CaNi4Sn2 (I4/mcm), dilute Al solute / r²SCAN (remark: it replaces Sn) / dissolution enthalpy under solute-saturated conditions 0.66 eV / solute misfit volume -6.9 Å³ per solute atom
Ni₂Ta₉S₆ (P6̄2m), dilute B_S center / r²SCAN / dissolution enthalpy under solute-saturated conditions 1.94 eV / solute misfit volume -5.0 Å³ per solute atom